First-principles data

Compound	Symmetry	Method	Unscreened plasma energy of free electrons [eV]	Least unscreened plasma energy over polarisations [eV]	Sunlight absorbed by an opaque piece [%]	Daylight through a 10 nm film [%]	Width of hyperbolic range [eV]	Mean interband ε2 from 800 to 2500 nm
Mn4Co3Ru	Pmmm	r2SCAN	3.82	3.19	41	21	0.00	43